Computed values

At the r²SCAN+rVV10 shifted to the HSE06 gap level, BiIn2Se4 (P4/nnc) shows a computed onset above band gap of 0.31 eV, an onset of direct absorption at 10 per μm of 2.73 eV, a direct absorption at 589 nm of 0.00 per μm and an efficiency of an ideal solar cell 0.5 μm thick by direct absorption of 9.8 %. According to r2SCAN meta-GGA, Pd2CuAl (P4/mmm) has an absorption of a small sphere in water (400 to 700 nm) of 24 μm²/μm³ and an absorption of a small sphere in water (700 to 1350 nm) of 5.0 μm²/μm³.